First-principles data

Task: estimate the r²SCAN result for Ca₂Rh₂Bi (space group C2/c).
Answer: net moment per formula unit 0.00 μB

Q: What does r2SCAN+U give for HgFeF6 (space group P-1)?
A: The magnetic moment per formula unit is 0.00 μB.

Task: estimate the r²SCAN result for CuFeTaO₄ (space group P4₃22) (remark: another spin order may be lower).
Answer: total magnetic moment per formula unit 4.00 μB

Q: What does r2SCAN+U give for LiCoFeO₃ (space group C2/c)?
A: The total spin moment is 0.00 μB/formula unit.

Q: What does r2SCAN+rVV10 give for Fe₂Ni₂PdAs₄ (space group Cm) (remark: the magnetic order is undecided)?
A: The total magnetic moment is 5.23 μB/formula unit.

Q: What does r²SCAN give for Mn₂V₂Ta₂O₉ (space group P-3c1)?
A: The total spin moment per formula unit is 0.00 μB.

Q: What does r²SCAN give for NaScTi₂O₆ (space group Pm)?
A: The magnetic moment is 0.00 μB/formula unit.

Q: What does r²SCAN give for Ti5As4 (space group P63/mcm)?
A: The total magnetic moment is 0.00 μB/formula unit.

Task: estimate the r2SCAN+rVV10 result for rock-salt manganese(II) oxide (space group Fm-3m).
Answer: magnetic moment 0.00 μB per formula unit

Task: estimate the r²SCAN result for InGe3N5 (space group P-6m2).
Answer: total magnetic moment per formula unit 0.00 μB

Task: estimate the r²SCAN result for EuSi₆₂S (space group R3m) (remark: the magnetic order is undecided).
Answer: total magnetic moment 0.00 μB per formula unit

Task: estimate the B3LYP result for NaScTi₁₅O₃₂ (space group Pm).
Answer: total spin moment 0.00 μB per formula unit